Calculated properties

Crystal & Symmetry & Functional & Result \\
\hline
AuF3 & R-3c & r2SCAN & first moment of the normalized gold partial phonon density of states 151 cm^-1; first moment of the normalized fluorine partial phonon density of states 230 cm^-1 \\
Ca2MgSn3Te6 & C2/m & r2SCAN+rVV10 & first moment of the normalized calcium partial phonon density of states 160 cm^-1; first moment of the normalized magnesium partial phonon density of states 145 cm^-1; first moment of the normalized tin partial phonon density of states 74 cm^-1; first moment of the normalized tellurium partial phonon density of states 85 cm^-1 \\
F$_6$MoNaRb$_2$ & Fm$\bar{3}$m, cubic & r2SCAN+U & first moment of the normalized rubidium partial phonon density of states 78 cm^-1; first moment of the normalized sodium partial phonon density of states 228 cm^-1; first moment of the normalized molybdenum partial phonon density of states 236 cm^-1; first moment of the normalized fluorine partial phonon density of states 250 cm^-1 \\
AlO$_4$Sr$_2$ & I4/mmm, tetragonal & r2SCAN & first moment of the normalized strontium partial phonon density of states 141 cm^-1; first moment of the normalized aluminum partial phonon density of states 356 cm^-1; first moment of the normalized oxygen partial phonon density of states 369 cm^-1 \\